Computed values

- Cu3Pd5 (space group Fmmm, orthorhombic): r2SCAN meta-GGA cell volume per atom 13.8 Å3/atom
- (0 0 1)-oriented GaBiO3 surface (space group P21/c, monoclinic), slab thickness = 11.3 Å: vdW-DF-C09 surface electron affinity (EA) 2.74 eV
- Ni3Co2As2 (space group Ibam, orthorhombic): r2SCAN meta-GGA absolute value of eQV_zz/h at the arsenic nucleus 53.1 MHz, position of the highest-frequency peak in the arsenic NQR spectrum 27.3 MHz
- NaAgC2O6 (space group R-3, rhombohedral): r2SCAN meta-GGA valence band edge splitting ΔE_v between spin channels 0.14 eV, absolute difference between majority- and minority-spin CBM energies 4.90 eV
- La5Ni2Ag (space group I4/mcm): r2SCAN meta-GGA nickel site moment 0.10 μ_B, silver site moment 0.05 μ_B
- CoCr2 (space group Fd-3m, cubic), (111) in-plane biaxial strain of -0.5%: GGA-PBEsol theoretical bandgap energy 0.00 eV
- NaCu2HgF8 (space group I422): r2SCAN meta-GGA mean Bader basin volume V_Bader of Na 7.9 Å^3, mean Bader basin volume V_Bader of Cu 9.6 Å^3, mean Bader basin volume V_Bader of Hg 16.3 Å^3, mean Bader basin volume V_Bader of F 13.1 Å^3
- In3Bi3S8 (space group R-3m, rhombohedral): r2SCAN+rVV10 (remark: with most of the surface rearranged) elongation of the crystal's equilibrium form 1, flatness of the minimum-surface-energy crystal shape 1.253, area fraction of the dominant facet family in the Wulff shape 26 %, weighted surface energy of the Wulff shape 0.31 J m-2, energy of formation for a particle 5 nanometres in size -0.421 eV atom⁻¹, sphericity Ψ of the equilibrium particle shape 0.94
- TaPt6Al (space group P4/mmm): r2SCAN meta-GGA unscreened Drude ħω_p 2.02 eV, minimum unscreened plasma energy over polarizations 1.93 eV, percentage of solar radiation absorbed by an opaque slab 42 %, luminous transmittance T_lum for a 10 nm thin film 12 %, width of the hyperbolic region 0.00 eV, interband ε_2 averaged over 800–2500 nm 28
- Co3Pt3NiSn (space group Amm2): SevenNet-l3i5 (machine-learned potential) ΔE_f -0.14 eV atom⁻¹
- In2GeS4 (space group Pnma, orthorhombic), N dopant on a S site, 4c site (0.09, 0.25, 0.45): r2SCAN with HSE06 band edges donor level (+/0) above E_v 0.36 eV, donor level (+/0) below E_c 0.94 eV, acceptor level (0/−) above E_v 0.40 eV, acceptor level (0/−) below E_c 0.90 eV
- PF3 (space group Ama2), at 2 GPa: rVV10 frequency of the lowest Γ-point optical mode (negative values denote imaginary frequencies) 71.38 cm-1